Calculated properties

Within r2SCAN+U shifted to the HSE06 gap, Cs3Hg2NiF9 (space group P-3m1, no. 164) is found to have a lowest photon energy with direct absorption coefficient α_dir ≥ 1 μm⁻¹ of 4.29 eV, a theoretical offset of the absorption onset above the band gap of 1.24 eV, a lowest photon energy with direct absorption coefficient α_dir ≥ 10 μm⁻¹ of 5.09 eV, an absorption coefficient at 589 nm from direct transitions of 0.00 per μm and an ideal solar cell efficiency η (thickness L = 0.5 μm, direct absorption) of 0.2 %.
Within r2SCAN+rVV10 shifted to the HSE06 gap, KCeAuSe3 (space group Cmcm, no. 63) is found to have a theoretical offset of the absorption onset above the band gap of 0.41 eV, a lowest photon energy with direct absorption coefficient α_dir ≥ 10 μm⁻¹ of 1.96 eV, an absorption coefficient at 589 nm from direct transitions of 17 per μm and an ideal solar cell efficiency η (thickness L = 0.5 μm, direct absorption) of 20.9 %.
Li2AuBr (space group Fm-3m) was studied in vdW-DF-cx (remark: without LO-TO splitting), where its highest Γ-point phonon frequency equals 279 cm-1.
SrCa3Te4 (space group Cmmm, no. 65) was studied in r2SCAN+rVV10, where its Bader partial charge averaged over Sr sites equals 1.47 e, its Bader partial charge averaged over Ca sites equals 1.48 e and its Bader partial charge averaged over Te sites equals -1.48 e.
Antisite terbium on the strontium sublattice in Sr2TbAlSe5 (space group Cmc21, no. 36) (lattice site 4a (0 0.12 0.36), growth environment most favourable for its incorporation) was studied in r2SCAN+rVV10 with HSE06 band edges (remark: further charges may be stable), where its defect formation energy at the valence band maximum (q = +1) equals -1.42 eV and its defect formation energy at the valence band maximum (q = 0) equals 1.00 eV.
Within r²SCAN, TaNbC2 (space group P4/mmm, no. 123) is found to have a SC gap of 2.3 meV, a relative spread of SC gap values of 28 %, a λ_L of 35 nm, a coherence length in the superconducting state of 42 nm, a renormalized Sommerfeld coefficient γ_0(1 + λ_ep) of 6.1 mJ/(K² mol of formula units) and an electronic density of states N(E_F) for both spin directions of 0.33 per eV per atom.
Within HSE06, a neutral antimony-site vacancy (site 2 of 2) in In2Al5As5Sb2 (space group Cm, no. 8) (42 atoms per supercell) (remark: doubtful) is found to have a theoretical maximum bandgap in the neighbourhood of the Fermi energy of 0.355 eV and a M_tot per cell of 1 μ_B.
Within r²SCAN, Nb7Ru (space group I4/mmm, no. 139) is found to have a transition temperature T_c calculated with μ* set to 0.10 of 2.3 K and a transition temperature T_c calculated with μ* set to 0.16 of 0.67 K.
PbGe8Si3 (space group P3m1, no. 156) (shear strain of +0.75% between the [1-100] and [11-20] directions) was studied in PBEsol, where its lowest optical phonon frequency at Γ (imaginary shown as negative) equals 29.08 cm-1.
Hf2NbB4 (space group Immm, no. 71) was studied in PBEsol, where its E_form equals -0.86 eV per atom.
Ti6NbZn5 (space group Cmmm, no. 65) was studied in r²SCAN, where its Drude plasma energy ħΩ_p equals 1.71 eV, its root mean square (RMS) electron velocity on the Fermi surface equals 1.59 ×10⁵ m/s, its resistivity–mean free path product (ρλ) equals 29.6 ×10⁻¹⁶ Ω m², its lowest Drude plasma frequency equals 1.15 eV, its ħω_p (max) equals 2.20 eV and its ρ × λ (best axis) equals 19.0 ×10⁻¹⁶ Ω m².
When CeO2 (Fm-3m) is measured, the thermal conductivity is 11.5 W/(m K) (ceramic, 311 K, bulk density 6.20 g/cm3, not fully dense). Within PET-OMat-S (machine-learned potential), ceria (CeO2) (space group Fm-3m, no. 225) is found to have a κ_l,avg (300 K) of 12.07 W/(m·K) and an isotopically pure lattice thermal conductivity κ_pure at 300 K, averaged over x, y and z of 12.08 W/(m·K).
A sheet of Ge6SnSe8 (space group R-3) (1 layer) was studied in r2SCAN+rVV10, where its energy of cleavage equals 0.29 J/m2.
FeN2F2 (space group C2/m) was studied in r2SCAN+rVV10, where its Pugh ratio (K/G) equals 2.56, its longitudinal elastic wave velocity (v_l) equals 3.58 km/s, its S-wave velocity V_S equals 1.82 km/s, its mean sound speed equals 2.04 km/s, its θ_D equals 251 K and its theoretical minimum κ_L equals 0.69 W/(m·K).
Within PBEsol, PtAl (space group R-3m, no. 166) is found to have a C13 of 139.7 GPa, a C33 of 394.2 GPa, a C44 of 76.73 GPa, a Poisson's ratio (Hill) of 0.354, a polycrystalline P-wave velocity of 4.675 km/s and a polycrystalline shear wave velocity of 2.224 km/s.
Within r2SCAN+rVV10, GeTe (space group Pmmn, no. 59) is found to have an effective mass of electrons of 0.08 m₀.
Y3PdIn3Si2 (space group P-62m, no. 189) was studied in r²SCAN, where its CIELAB lightness equals 75, its colour parameter a* equals 6, its CIELAB yellow-blue coordinate b* equals -7 and its CIELAB chroma C* equals 9.
Within evGW0@r2SCAN, Ag2Ga2TeSe3 (space group C2, no. 5) is found to have a theoretical band gap of 1.32 eV.
Within PBEsol, Fe2Mn3Pt2Ni (space group Pmm2, no. 25) is found to have a total magnetic moment per atom of 1.62 μB/atom.
Within r2SCAN+U, CuP4O11 (space group P-1, no. 2) is found to have a distance to the convex hull of 0.0 meV/atom and a density of 3.05 g/cc.
CaLa4Zn5 (space group P4/mmm, no. 123) was studied in r²SCAN, where its paramagnetic Curie temperature θ_p equals 11 K.
Within r²SCAN, TaV2N (space group C2/m, no. 12) is found to have a bulk modulus B of 251 GPa.
Within r²SCAN, Ba2CuZn6Al (space group R-3m, no. 166) is found to have a Cu–Zn nearest-neighbor distance of 2.38 Å, a Zn–Al nearest-neighbor distance of 2.65 Å and a Ba–Zn nearest-neighbor distance of 3.42 Å.
Within LDA, a nitrogen-for-oxygen substitution (site 4 of 4) in BaPbHf2O6 (space group Pmm2, no. 25) (dopant: N, 16.7%) (remark: doubtful: the moment doesn't fit the electron count, so bands are partly filled on this k-mesh) is found to have a M_tot per cell of 0.665 μ_B and a maximum site-projected spin moment of 0.180 μ_B.